DFT results

crystal	space group	theory	result
Au2InN	P4/mmm	RPBE	cell volume 98.85 Å³; number of formula units Z 1
Ga2AlInO6	R3	r2SCAN meta-GGA	unit cell volume (hexagonal axes) 302.3 Å³; number of formula units Z 3